Computed values

| Compound | Symmetry | Theory | Result |
|---|---|---|---|
| V4PtS8 | P63/mmc, no. 194 | DFT (r2SCAN) | V/N 16.5 Å³/atom |
| SnGaRu2Sc4 | R-3m, no. 166 | DFT (r2SCAN) | real part ε_1 of the complex permittivity for 633 nm light 5.6; Im(ε) at 633 nm 12 |